{"compound": "Cd3SSe2", "space_group": "P-3m1, no. 164", "method": "DFT (PBEsol)", "unit cell volume (6 atoms) [Å³]": 129.1}
{"compound": "CaAgUCl6", "space_group": "P-6", "method": "r2SCAN+rVV10", "unit cell volume [Å³]": 203.7, "number of atoms in the cell": 9}